Calculated properties

According to r2SCAN meta-GGA, Sc5Ti3N8 (space group R-3m) has a mean linear expansion coefficient α at 100 K of 2.3 ppm/°C, a mean linear expansion coefficient α at 200 K of 5.8 ppm/°C, a mean linear expansion coefficient α at 300 K of 7.6 ppm/°C, a mean linear expansion coefficient α at 400 K of 8.5 ppm/°C, a mean linear expansion coefficient α at 500 K of 9.0 ppm/°C and a mean linear expansion coefficient α at 700 K of 9.4 ppm/°C. According to r2SCAN meta-GGA, V3S4 (vanadium sulfide) (space group P63/m) has a mean linear expansion coefficient α at 100 K of 5.7 ppm/°C, a mean linear expansion coefficient α at 200 K of 10.4 ppm/°C, a mean linear expansion coefficient α at 300 K of 12.0 ppm/°C, a mean linear expansion coefficient α at 400 K of 12.7 ppm/°C, a mean linear expansion coefficient α at 500 K of 13.1 ppm/°C and a mean linear expansion coefficient α at 700 K of 13.5 ppm/°C.